Computed values

AMSET without the carriers' screening of phonons (r2SCAN's bands fitted to HSE06's, with spin-orbit coupling) gives Rb2HgSnTe4 in I-42m a Fröhlich scattering fraction for electrons in the impurity-free crystal at 900 K of 98 %, a ratio of the maximum n-type power factor along the best axis to the worst-axis power factor at the same carrier concentration (AMSET, 900 K) of 1.2, a (S²σ)_max along the best-performing axis (n-type, T = 900 K, AMSET) of 4.7 μW/(cm K²), an electrical conductivity at an electron concentration of 10¹⁹ cm⁻³ and 900 K (AMSET) of 34 S/cm and an electron mobility at n = 10¹⁹ cm⁻³ and 900 K (AMSET) of 22 cm2/V·s.
AMSET without the carriers' screening of phonons (r2SCAN's bands fitted to HSE06's, with spin-orbit coupling) gives rock-salt SrTe in Fm-3m a Fröhlich scattering fraction for electrons in the impurity-free crystal at 900 K of 96 %, a ratio of the maximum n-type power factor along the best axis to the worst-axis power factor at the same carrier concentration (AMSET, 900 K) of 1.0, a (S²σ)_max along the best-performing axis (n-type, T = 900 K, AMSET) of 13.3 μW/(cm K²), an electrical conductivity at an electron concentration of 10¹⁹ cm⁻³ and 900 K (AMSET) of 19 S/cm and an electron mobility at n = 10¹⁹ cm⁻³ and 900 K (AMSET) of 12 cm2/V·s.
AMSET without the carriers' screening of phonons (r2SCAN's bands fitted to HSE06's, with spin-orbit coupling) predicts that orthorhombic AgGaTe₂ (silver gallium telluride) in Pna2₁ (temperature: 900, bands: hse06, carriers: electrons, doping: 19) has a Fröhlich scattering fraction for electrons in the impurity-free crystal at 900 K of 89 %, an intrinsic electron–polar-phonon scattering rate at 900 K of 45.9 per ps and a Seebeck coefficient calculated with AMSET at 900 K and an electron concentration of 10¹⁹ cm⁻³ of -173 μV/K.